{"formula": "rhombohedral GdFClI", "sg": "R3m, No. 160", "xc": "HSE06+D3(BJ)", "conventional cell volume (hexagonal axes) [Å³]": 290.8, "number of formula units Z": 3}
{"formula": "orthorhombic zirconium ruthenium phosphide", "xc": "PBEsol", "volume of the unit cell [Å³]": 179.5, "number of atoms in the cell": 12}
{"formula": "cubic RhSi2", "sg": "Fm-3m, No. 225", "xc": "LDA", "unit cell volume [Å³]": 176.0, "number of formula units Z": 4}
{"formula": "wurtzite indium mononitride", "xc": "MACE-MPA-0+D3(BJ) (machine-learned potential)", "volume of the conventional unit cell (4 atoms) [Å³]": 63.24, "volume per atom [Å³]": 15.81}
{"formula": "cubic Be6CdHgSe8", "sg": "F-43m, No. 216", "xc": "r2SCAN", "unit-cell volume [Å³]": 1280, "number of atoms in the cell": 64, "volume per atom [Å³]": 20.00}
{"formula": "tetragonal GaScB2N4", "sg": "I-4m2, No. 119", "xc": "TPSS", "unit cell volume [Å³]": 162.7, "number of atoms in the cell": 16, "volume per atom [Å³]": 10.17}
{"formula": "Y2PdZn", "sg": "Fm-3m", "xc": "PBEsol", "unit-cell volume [Å³]": 340.6, "number of formula units Z": 4, "volume per atom [Å³]": 21.29}
{"formula": "rhombohedral Ti2Au2C", "sg": "R-3m, No. 166", "xc": "PBEsol", "volume of the unit cell (hexagonal axes, 15 atoms) [Å³]": 214.2, "volume per atom [Å³]": 14.28}
{"formula": "trigonal CaMn2Sb2", "sg": "P-3m1, No. 164", "xc": "PBE", "cell volume V [Å³]": 128.5, "number of atoms in the cell": 5}
{"formula": "Ag2GeS2Te", "sg": "Cmc21", "xc": "HSE06", "cell volume V (Z = 4) [Å³]": 613.0}
{"formula": "BaIr2Si2", "sg": "I4/mmm", "xc": "r2SCAN", "volume of the conventional unit cell (10 atoms) [Å³]": 205.2, "volume per atom [Å³]": 20.52}
{"formula": "SrNdCuSe2S", "sg": "Cmcm", "xc": "r2SCAN", "cell volume [Å³]": 588.0, "number of formula units Z": 4}
{"formula": "La3Mg2NbO9", "sg": "P-3m1", "xc": "r2SCAN", "conventional cell volume (15 atoms) [Å³]": 187.5}
{"formula": "orthorhombic Hf3Co4Ni2Si6", "sg": "F222, No. 22", "xc": "PBEsol", "unit cell volume [Å³]": 788.4, "number of atoms in the cell": 60}
{"formula": "tetragonal RhNiZn2", "sg": "I4/mmm, No. 139", "xc": "SOGGA", "volume of the conventional unit cell [Å³]": 98.19, "number of formula units Z": 2}
{"formula": "triclinic ScNb2VB4", "sg": "P1, No. 1", "xc": "PBE", "volume of the conventional unit cell [Å³]": 89.90, "number of formula units Z": 1}